Calculated properties

formula & symmetry & functional & result \\
\hline
orthorhombic ZrTaSiGe & Pmm2, orthorhombic & DFT-PBE & unit cell volume 140.4 Å³; number of formula units Z 2 \\
tetragonal Cd2AuAlS4 & I-42m, tetragonal & DFT (r2SCAN) & volume of the conventional unit cell 368.5 Å³; number of formula units Z 2; volume per atom 23.03 Å³ \\
TaMnZn & Ama2 & PET-OMat-S (machine-learned potential) & unit cell volume 337.6 Å³; number of formula units Z 8 \\
triclinic Fe2V2O7 & P-1, triclinic & DFT (r2SCAN) & conventional cell volume (Z = 2) 223.1 Å³; volume per atom 10.14 Å³ \\
orthorhombic Hf3Sn2S8 & Pbam, orthorhombic & r2SCAN+rVV10 & cell volume V 640.6 Å³; number of formula units Z 2 \\
alpha-CsSnI3 & Pm-3m, cubic & DFT (r2SCAN) & volume of the conventional unit cell (Z = 1) 243.3 Å³ \\
rhombohedral PbLaZnNbO6 & R3, rhombohedral & DFT-PBEsol & volume of the conventional unit cell (hexagonal axes) 386.1 Å³; number of formula units Z 3 \\
tetragonal Rh6CuNiAl4 & I4/mmm, tetragonal & PET-OMat-S (machine-learned potential) & unit cell volume (Z = 2) 319.8 Å³; volume per atom 13.33 Å³ \\
rhombohedral SiGe & R-3m, rhombohedral & MACE-MPA-0 (machine-learned potential) & conventional cell volume (hexagonal axes) 260.3 Å³; number of atoms in the cell 12; volume per atom 21.69 Å³ \\
LaPtSi & P-6m2 & DFT (r2SCAN) & unit cell volume 67.35 Å³; number of atoms in the cell 3; volume per atom 22.45 Å³ \\
trigonal In2NSb & P3m1, trigonal & WC & unit-cell volume (4 atoms) 89.69 Å³; volume per atom 22.42 Å³ \\
CoTi2S4 & C2/m & DFT (r2SCAN) & volume of the unit cell (Z = 2) 228.3 Å³; volume per atom 16.31 Å³ \\